Computed values

1. C13H19NO2 [Cc]: r²SCAN+rVV10 hole mass parallel to the c-axis 12 m_e
2. Rb2AgNbS4 [Fddd], interstitial H: HSE06 hybrid DFT transition level ε(+1/0) measured from the VBM 1.82 eV, transition level ε(+1/0) measured down from the CBM 1.31 eV, transition level ε(0/−1) measured from the VBM 2.30 eV, transition level ε(0/−1) measured down from the CBM 0.83 eV